First-principles data

a hydrogen-like model (on r2SCAN+rVV10's band mass) gives the H_i defect in CdZnSn2Sb4 (space group I-4, No. 82) (remark: a hydrogen-like estimate) a depth of the defect's deepest level from the nearer band edge of 0.00 eV and a donor depth below Ec of 0.00 eV.